| Formula | Space group | Method | Isochoric heat capacity (50 K) [J/(mol K)] | Isochoric heat capacity (100 K) [J/(mol K)] | Isochoric heat capacity (200 K) [J/(mol K)] | Isochoric heat capacity (298 K) [J/(mol K)] | Isochoric heat capacity (600 K) [J/(mol K)] | Isochoric heat capacity (1000 K) [J/(mol K)] |
|---|---|---|---|---|---|---|---|---|
| trigonal CsK2HoP2O8 | #164 | r2SCAN meta-GGA | 77 | 150 | 217 | 256 | 312 | 335 |
| triclinic C10H14CdN4O4 | #2 | r²SCAN+rVV10 | 86 | 168 | 251 | 323 | 515 | 644 |
| orthorhombic TiSrSi2O7 | #63 | r2SCAN meta-GGA | 30 | 78 | 145 | 185 | 240 | 261 |
| orthorhombic ZrCa2O4 | #55 | r2SCAN meta-GGA | 14.0 | 51.8 | 112.0 | 139.3 | 164.5 | 170.8 |
| K2Na(CO3)(HCO3)·2H2O | Pnma | r²SCAN+rVV10 | 68 | 146 | 212 | 254 | 335 | 383 |
| BaIr2In9 | P6/mmm | r2SCAN meta-GGA | 161 | 245 | 283 | 292 | 298 | 299 |
| rhombohedral BaY3B4O12 | #155 | r2SCAN meta-GGA | 72 | 166 | 276 | 340 | 432 | 470 |
| rhombohedral Ti5CN4 | #166 | r2SCAN meta-GGA | 9 | 52 | 133 | 181 | 228 | 241 |
| orthorhombic TiAlCuS4 | #74 | r2SCAN meta-GGA | 29.4 | 80.5 | 135.8 | 154.7 | 169.4 | 172.9 |
| hexagonal ZrRh2Ba3O9 | #194 | r2SCAN meta-GGA | 64 | 147 | 255 | 306 | 354 | 366 |
| γ-CuTi-type AgTi | - | r2SCAN meta-GGA | 15.2 | 31.8 | 43.6 | 46.8 | 49.2 | 49.6 |
| MgZr4O9 | C2/m | r2SCAN meta-GGA | 24 | 88 | 200 | 260 | 322 | 339 |
| C4H5FO2 | P21/c | r²SCAN+rVV10 | 36 | 65 | 96 | 124 | 191 | 235 |
| cubic cesium manganese trifluoride (CsMnF3) | #221 | r²SCAN+U | 30.0 | 71.0 | 105.0 | 115.0 | 122.0 | 124.0 |
| SrAg2RuF8 | P2/m | r2SCAN meta-GGA | 78 | 154 | 230 | 262 | 288 | 295 |
| tetragonal CuAg2AsS4 | #82 | r2SCAN meta-GGA | 70.4 | 120.8 | 168.8 | 184.0 | 195.2 | 198.4 |
| orthorhombic La3SbO7 | #63 | r2SCAN meta-GGA | 45 | 106 | 186 | 223 | 260 | 268 |
| monoclinic Na2Zn(OH)4 (sodium tetrahydroxozincate(II)) | #14 | r2SCAN meta-GGA | 33 | 84 | 144 | 176 | 218 | 236 |
| K2AgBi | Cmcm | r²SCAN+rVV10 | 62.4 | 86.8 | 96.0 | 98.0 | 99.2 | 99.6 |
| hexagonal LiBC (lithium borocarbide) | #194 | r2SCAN meta-GGA | 0.6 | 6.3 | 25.2 | 39.0 | 60.6 | 69.0 |
| triclinic Ag2S2O7 (silver pyrosulfate) | #2 | r2SCAN meta-GGA | 68 | 110 | 157 | 189 | 239 | 258 |
| hexagonal MoMnSe4 | #187 | r²SCAN+rVV10 | 35.4 | 85.8 | 126.6 | 138.6 | 147.0 | 148.8 |
| tetragonal V2HfCaO8 | #119 | r2SCAN meta-GGA | 30 | 94 | 176 | 220 | 271 | 288 |
| Cs4Ni3F10 | Cmce | r²SCAN+U | 124 | 233 | 342 | 381 | 413 | 420 |